First-principles data

DFT (r2SCAN) run on AgGaAl in I4mm finished: plasma frequency = 9.35 eV, rms Fermi velocity = 12.7 ×10⁵ m/s, resistivity times mean free path = 7.53 ×10⁻¹⁶ Ω m², lowest plasma frequency = 8.41 eV, highest plasma frequency = 9.78 eV, resistivity times mean free path along best axis = 6.88 ×10⁻¹⁶ Ω m²
DFT (r2SCAN) run on Ca3PtGa3 in C2/m finished: plasma frequency = 3.28 eV, rms Fermi velocity = 3.94 ×10⁵ m/s, resistivity times mean free path = 19.7 ×10⁻¹⁶ Ω m², lowest plasma frequency = 2.00 eV, highest plasma frequency = 4.60 eV, resistivity times mean free path along best axis = 10.8 ×10⁻¹⁶ Ω m²
DFT (r2SCAN) run on Y4GeS3 in R-3m finished: plasma frequency = 3.55 eV, rms Fermi velocity = 6.21 ×10⁵ m/s, resistivity times mean free path = 26.1 ×10⁻¹⁶ Ω m², lowest plasma frequency = 2.74 eV, highest plasma frequency = 3.89 eV, resistivity times mean free path along best axis = 21.5 ×10⁻¹⁶ Ω m²
DFT (r2SCAN) run on Ir2TiSn in I4/mmm finished: plasma frequency = 2.79 eV, rms Fermi velocity = 6.06 ×10⁵ m/s, resistivity times mean free path = 41.4 ×10⁻¹⁶ Ω m², lowest plasma frequency = 1.89 eV, highest plasma frequency = 4.02 eV, resistivity times mean free path along best axis = 21.3 ×10⁻¹⁶ Ω m²
DFT (r2SCAN) run on Sr2Ag4ZnIn3 in P-4m2 finished: plasma frequency = 5.22 eV, rms Fermi velocity = 6.84 ×10⁵ m/s, resistivity times mean free path = 13.3 ×10⁻¹⁶ Ω m², lowest plasma frequency = 4.34 eV, highest plasma frequency = 5.61 eV, resistivity times mean free path along best axis = 11.2 ×10⁻¹⁶ Ω m²
DFT (r2SCAN) run on Sr3Zn3Ga8 in C2/m finished: plasma frequency = 4.44 eV, rms Fermi velocity = 6.65 ×10⁵ m/s, resistivity times mean free path = 17.9 ×10⁻¹⁶ Ω m², lowest plasma frequency = 3.62 eV, highest plasma frequency = 5.00 eV, resistivity times mean free path along best axis = 14.3 ×10⁻¹⁶ Ω m²
DFT (r2SCAN) run on Ca2Rh5Ga2Sn in P4/mbm finished: plasma frequency = 2.70 eV, rms Fermi velocity = 4.03 ×10⁵ m/s, resistivity times mean free path = 30.5 ×10⁻¹⁶ Ω m², lowest plasma frequency = 2.41 eV, highest plasma frequency = 3.21 eV, resistivity times mean free path along best axis = 21.6 ×10⁻¹⁶ Ω m²
DFT (r2SCAN) run on Sc2Ni3Ga5 in Cmc21 finished: plasma frequency = 3.79 eV, rms Fermi velocity = 4.56 ×10⁵ m/s, resistivity times mean free path = 16.1 ×10⁻¹⁶ Ω m², lowest plasma frequency = 1.86 eV, highest plasma frequency = 5.38 eV, resistivity times mean free path along best axis = 8.13 ×10⁻¹⁶ Ω m²
DFT (r2SCAN) run on Cr3GeC2 in P63/mmc finished: plasma frequency = 3.53 eV, rms Fermi velocity = 2.88 ×10⁵ m/s, resistivity times mean free path = 13.2 ×10⁻¹⁶ Ω m², lowest plasma frequency = 2.87 eV, highest plasma frequency = 3.81 eV, resistivity times mean free path along best axis = 11.2 ×10⁻¹⁶ Ω m²
r²SCAN+rVV10 run on La3ZnO in Imma finished: plasma frequency = 2.96 eV, rms Fermi velocity = 3.69 ×10⁵ m/s, resistivity times mean free path = 21.8 ×10⁻¹⁶ Ω m², lowest plasma frequency = 2.92 eV, highest plasma frequency = 3.00 eV, resistivity times mean free path along best axis = 21.3 ×10⁻¹⁶ Ω m²
DFT (r2SCAN) run on MnPt2Zn in I4/mmm finished: plasma frequency = 3.85 eV, rms Fermi velocity = 6.41 ×10⁵ m/s, resistivity times mean free path = 22.9 ×10⁻¹⁶ Ω m², lowest plasma frequency = 3.41 eV, highest plasma frequency = 4.61 eV, resistivity times mean free path along best axis = 16.9 ×10⁻¹⁶ Ω m²
DFT (r2SCAN) run on LaPd4Zn6 in P-6m2 finished: plasma frequency = 4.49 eV, rms Fermi velocity = 6.21 ×10⁵ m/s, resistivity times mean free path = 16.1 ×10⁻¹⁶ Ω m², lowest plasma frequency = 3.61 eV, highest plasma frequency = 5.86 eV, resistivity times mean free path along best axis = 10.0 ×10⁻¹⁶ Ω m²
DFT (r2SCAN) run on Ba6Ag16N in Im-3m finished: plasma frequency = 3.21 eV, rms Fermi velocity = 6.35 ×10⁵ m/s, resistivity times mean free path = 31.4 ×10⁻¹⁶ Ω m²
DFT (r2SCAN) run on Sr6NiZn in Amm2 finished: plasma frequency = 2.20 eV, rms Fermi velocity = 3.35 ×10⁵ m/s, resistivity times mean free path = 36.1 ×10⁻¹⁶ Ω m², lowest plasma frequency = 2.17 eV, highest plasma frequency = 2.25 eV, resistivity times mean free path along best axis = 34.0 ×10⁻¹⁶ Ω m²
DFT (r2SCAN) run on CrAu8Ga2 in C2/m finished: plasma frequency = 5.21 eV, rms Fermi velocity = 8.12 ×10⁵ m/s, resistivity times mean free path = 15.5 ×10⁻¹⁶ Ω m², lowest plasma frequency = 4.52 eV, highest plasma frequency = 5.93 eV, resistivity times mean free path along best axis = 12.8 ×10⁻¹⁶ Ω m²
r²SCAN+rVV10 run on LiCr2TiSe6 in P-3m1 finished: plasma frequency = 1.92 eV, rms Fermi velocity = 3.05 ×10⁵ m/s, resistivity times mean free path = 42.8 ×10⁻¹⁶ Ω m², lowest plasma frequency = 0.34 eV, highest plasma frequency = 2.33 eV, resistivity times mean free path along best axis = 28.9 ×10⁻¹⁶ Ω m²
DFT (r2SCAN) run on Zr5Sn3Si in P63/mcm finished: plasma frequency = 2.82 eV, rms Fermi velocity = 3.65 ×10⁵ m/s, resistivity times mean free path = 23.8 ×10⁻¹⁶ Ω m², lowest plasma frequency = 2.15 eV, highest plasma frequency = 3.82 eV, resistivity times mean free path along best axis = 14.6 ×10⁻¹⁶ Ω m²
DFT (r2SCAN) run on Ba2Pd3PtSb4 in P-4m2 finished: plasma frequency = 3.81 eV, rms Fermi velocity = 5.00 ×10⁵ m/s, resistivity times mean free path = 19.3 ×10⁻¹⁶ Ω m², lowest plasma frequency = 1.50 eV, highest plasma frequency = 4.55 eV, resistivity times mean free path along best axis = 13.9 ×10⁻¹⁶ Ω m²
DFT (r2SCAN) run on Ir2Ga9 in Pc finished: plasma frequency = 2.75 eV, rms Fermi velocity = 4.76 ×10⁵ m/s, resistivity times mean free path = 33.8 ×10⁻¹⁶ Ω m², lowest plasma frequency = 2.24 eV, highest plasma frequency = 3.16 eV, resistivity times mean free path along best axis = 28.0 ×10⁻¹⁶ Ω m²
DFT (r2SCAN) run on Ca2Ir2Zn3Sn in Cm finished: plasma frequency = 3.75 eV, rms Fermi velocity = 4.58 ×10⁵ m/s, resistivity times mean free path = 18.1 ×10⁻¹⁶ Ω m², lowest plasma frequency = 1.77 eV, highest plasma frequency = 4.53 eV, resistivity times mean free path along best axis = 11.9 ×10⁻¹⁶ Ω m²
DFT (r2SCAN) run on Ca2MgIn3 in Fmmm finished: plasma frequency = 3.67 eV, rms Fermi velocity = 5.91 ×10⁵ m/s, resistivity times mean free path = 23.7 ×10⁻¹⁶ Ω m², lowest plasma frequency = 2.98 eV, highest plasma frequency = 4.10 eV, resistivity times mean free path along best axis = 20.3 ×10⁻¹⁶ Ω m²
DFT (r2SCAN) run on Mn4Pt15Ga in P4/mmm finished: plasma frequency = 4.69 eV, rms Fermi velocity = 4.11 ×10⁵ m/s, resistivity times mean free path = 10.2 ×10⁻¹⁶ Ω m², lowest plasma frequency = 4.24 eV, highest plasma frequency = 4.90 eV, resistivity times mean free path along best axis = 9.39 ×10⁻¹⁶ Ω m²
DFT (r2SCAN) run on HfTa5Mo4 in P4/mmm finished: plasma frequency = 5.65 eV, rms Fermi velocity = 4.86 ×10⁵ m/s, resistivity times mean free path = 8.29 ×10⁻¹⁶ Ω m², lowest plasma frequency = 3.77 eV, highest plasma frequency = 6.39 eV, resistivity times mean free path along best axis = 6.45 ×10⁻¹⁶ Ω m²
DFT (r2SCAN) run on Co3Rh2Ga8 in Cmmm finished: plasma frequency = 4.43 eV, rms Fermi velocity = 5.27 ×10⁵ m/s, resistivity times mean free path = 14.0 ×10⁻¹⁶ Ω m², lowest plasma frequency = 3.43 eV, highest plasma frequency = 5.23 eV, resistivity times mean free path along best axis = 10.3 ×10⁻¹⁶ Ω m²
DFT (r2SCAN) run on Pd12AuB4 in Im-3 finished: plasma frequency = 3.70 eV, rms Fermi velocity = 4.39 ×10⁵ m/s, resistivity times mean free path = 17.1 ×10⁻¹⁶ Ω m²
DFT (r2SCAN) run on Sc2MnZn6 in P-3m1 finished: plasma frequency = 3.97 eV, rms Fermi velocity = 3.98 ×10⁵ m/s, resistivity times mean free path = 13.5 ×10⁻¹⁶ Ω m², lowest plasma frequency = 2.64 eV, highest plasma frequency = 4.48 eV, resistivity times mean free path along best axis = 10.8 ×10⁻¹⁶ Ω m²
DFT (r2SCAN) run on Ba8In2Sn in C2/m finished: plasma frequency = 1.01 eV, rms Fermi velocity = 2.26 ×10⁵ m/s, resistivity times mean free path = 120 ×10⁻¹⁶ Ω m², lowest plasma frequency = 0.90 eV, highest plasma frequency = 1.12 eV, resistivity times mean free path along best axis = 104 ×10⁻¹⁶ Ω m²
DFT (r2SCAN) run on YSc3C2Te2 in P3m1 finished: plasma frequency = 2.31 eV, rms Fermi velocity = 4.81 ×10⁵ m/s, resistivity times mean free path = 48.0 ×10⁻¹⁶ Ω m², lowest plasma frequency = 1.13 eV, highest plasma frequency = 2.71 eV, resistivity times mean free path along best axis = 35.6 ×10⁻¹⁶ Ω m²
DFT (r2SCAN) run on Sr6Ag2S in P21/c finished: plasma frequency = 2.00 eV, rms Fermi velocity = 2.82 ×10⁵ m/s, resistivity times mean free path = 37.4 ×10⁻¹⁶ Ω m², lowest plasma frequency = 1.88 eV, highest plasma frequency = 2.11 eV, resistivity times mean free path along best axis = 33.9 ×10⁻¹⁶ Ω m²
DFT (r2SCAN) run on ScMgPt2Al2 in P-3m1 finished: plasma frequency = 5.78 eV, rms Fermi velocity = 6.97 ×10⁵ m/s, resistivity times mean free path = 10.8 ×10⁻¹⁶ Ω m², lowest plasma frequency = 5.59 eV, highest plasma frequency = 5.87 eV, resistivity times mean free path along best axis = 10.6 ×10⁻¹⁶ Ω m²
DFT (r2SCAN) run on LaCu3Au2 in P6/mmm finished: plasma frequency = 5.26 eV, rms Fermi velocity = 6.23 ×10⁵ m/s, resistivity times mean free path = 11.7 ×10⁻¹⁶ Ω m², lowest plasma frequency = 4.55 eV, highest plasma frequency = 6.45 eV, resistivity times mean free path along best axis = 8.59 ×10⁻¹⁶ Ω m²
DFT (r2SCAN) run on La10Si17 in Imm2 finished: plasma frequency = 1.83 eV, rms Fermi velocity = 3.02 ×10⁵ m/s, resistivity times mean free path = 48.3 ×10⁻¹⁶ Ω m², lowest plasma frequency = 1.25 eV, highest plasma frequency = 2.29 eV, resistivity times mean free path along best axis = 33.0 ×10⁻¹⁶ Ω m²